Formula  Symmetry  Functional  Result
Al4P3Bi  R3m  r²SCAN-L  unit cell volume (hexagonal axes) 546.9 Å³; number of formula units Z 3
Co2IrAl4  R-3m  MACE-MPA-0 (machine-learned potential)  volume of the conventional unit cell (hexagonal axes, 21 atoms) 283.9 Å³; volume per atom 13.52 Å³
LiBaAgVSe4  I-4  DFT-PBEsol  volume of the conventional unit cell (Z = 2) 400.5 Å³
MgPb3Sn2Se6  P3m1  r²SCAN+SOC  conventional cell volume (12 atoms) 326.0 Å³; volume per atom 27.17 Å³